With DD-RSH-CAM, we obtain for the V_O defect in cubic perovskite strontium metasilicate (remark: further charges may be stable) a (+1/+2) defect level above the top of the valence band of 4.46 eV, a (+1/+2) defect level below the bottom of the conduction band of 1.68 eV, a (0/+1) defect level above the top of the valence band of 4.61 eV and a donor ionization energy (0/+1) of 1.53 eV. With r²SCAN+rVV10 with HSE06 band edges, we obtain for the N_S defect in ordered CdTe0.75S0.25 (Pmn2_1, no. 31) an acceptor ionization energy (-1/0) of 0.07 eV and a (-1/0) defect level below the bottom of the conduction band of 1.56 eV. Calculations on the Li_Mg defect in magnesium orthogermanate (Imma, no. 74) (site 4e at 0 0.25 0.64) with DD-RSH-CAM (remark: further charges may be stable) yield an acceptor ionization energy (-1/0) of 2.55 eV and a (-1/0) defect level below the bottom of the conduction band of 4.36 eV. Calculations on the Cl_F defect in cotunnite-type calcium fluoride (site 4c at 0.48 0.25 0.84) with r²SCAN with HSE06 band edges (remark: further charges may be stable) yield a (+2/+3) defect level above the top of the valence band of 0.18 eV, a (+2/+3) defect level below the bottom of the conduction band of 9.84 eV, a (+1/+2) defect level above the top of the valence band of 1.44 eV, a (+1/+2) defect level below the bottom of the conduction band of 8.58 eV, a (0/+1) defect level above the top of the valence band of 1.65 eV and a donor ionization energy (0/+1) of 8.37 eV. With HSE06, we obtain for Hf on Al's site in wurtzite AlN (P63mc) (remark: further charges may be stable) a (0/+1) defect level above the top of the valence band of 4.96 eV and a donor ionization energy (0/+1) of 0.64 eV. With r²SCAN+rVV10 with HSE06 band edges, we obtain for interstitial H in RbSb2 (C2/m) a (-1/+1) defect level above the top of the valence band of 0.51 eV and a (-1/+1) defect level below the bottom of the conduction band of 0.37 eV. Calculations on Cl on O's site in Ca2(Se2O5)(SeO3) (P-1) (site 2i at 0.25 0.07 0.96) with HSE06 yield a (0/+1) defect level above the top of the valence band of 2.42 eV, a donor ionization energy (0/+1) of 2.51 eV, an acceptor ionization energy (-1/0) of 3.02 eV and a (-1/0) defect level below the bottom of the conduction band of 1.90 eV. Calculations on the Li_Mg defect in ordered Mg0.25Cd0.75Te (Amm2, no. 38) with r²SCAN+rVV10 with HSE06 band edges yield an acceptor ionization energy (-1/0) of 0.07 eV and a (-1/0) defect level below the bottom of the conduction band of 1.85 eV. Calculations on the N_S defect in ordered GeSe0.25S0.75 (P-1, no. 2) (site 2i at 0.21 0.69 0.15) with HSE06 (remark: further charges may be stable) yield an acceptor ionization energy (-1/0) of 0.19 eV and a (-1/0) defect level below the bottom of the conduction band of 1.45 eV. Calculations on the Dy_Nb defect in dysprosium niobate (I4_1/a, no. 88) with HSE06 (remark: 4f levels left out) yield a (+2/+3) defect level above the top of the valence band of 0.30 eV, a (+2/+3) defect level below the bottom of the conduction band of 5.16 eV, a (-2/+2) defect level above the top of the valence band of 1.25 eV and a (-2/+2) defect level below the bottom of the conduction band of 4.21 eV. With r²SCAN+rVV10 with HSE06 band edges, we obtain for the V_Pd defect in palladium selenite (P2_1/m, no. 11) (remark: further charges may be stable) a (-2/-1) defect level above the top of the valence band of 1.08 eV and a (-2/-1) defect level below the bottom of the conduction band of 1.76 eV. With HSE06, we obtain for the As_Se defect in RhPSe (P2_13, no. 198) an acceptor ionization energy (-1/0) of 0.01 eV and a (-1/0) defect level below the bottom of the conduction band of 1.84 eV. Calculations on N on O's site in Ca6SnO8 (Fm-3m) (site 24e at 0.22 0 0) with r²SCAN with HSE06 band edges yield an acceptor ionization energy (-1/0) of 2.56 eV and a (-1/0) defect level below the bottom of the conduction band of 2.34 eV. With HSE06, we obtain for the N_P–P_In complex in cubic indium(III) phosphide (F-43m, no. 216) a (0/+2) defect level above the top of the valence band of 0.63 eV and a (0/+2) defect level below the bottom of the conduction band of 0.72 eV. Calculations on the V_Cu defect in CaCuN (calcium copper nitride) (P4_2/mmc, no. 131) with r²SCAN with HSE06 band edges yield an acceptor ionization energy (-1/0) of 0.08 eV and a (-1/0) defect level below the bottom of the conduction band of 1.31 eV. Calculations on the S_F defect in SrYF5 (strontium yttrium fluoride) (C2/c, no. 15) (site 4e at 0 0.88 0.25) with HSE06 (remark: further charges may be stable) yield a (+1/+3) defect level above the top of the valence band of 2.93 eV, a (+1/+3) defect level below the bottom of the conduction band of 6.55 eV, a (0/+1) defect level above the top of the valence band of 3.96 eV, a donor ionization energy (0/+1) of 5.52 eV, an acceptor ionization energy (-1/0) of 4.40 eV and a (-1/0) defect level below the bottom of the conduction band of 5.08 eV.